Calculated properties

With GGA-PBEsol, we obtain for Y5Ga4 (space group C2/m) a cell volume V (18 atoms) of 430.3 Å³ and a volume per atom of 23.91 Å³.